DFT-PBEsol run on chalcopyrite AgInS2 finished: lattice constant a = 5.801 Å, lattice constant c = 11.34 Å, density = 4.993 g/cm³, mean distance to the nearest neighbour = 2.486 Å; vs expt.: a = 5.82, c = 11.17 Å (chalcopyrite, 298 K), density = 4.97 g/cm³ (chalcopyrite)